First-principles data

Formula, Space group, Method, Conventional cell volume [Å³], Number of atoms in the cell
ordered Hf₀.₅Zr₀.₅O₂, P2₁/c, DFT-r2SCAN, 152.5, 12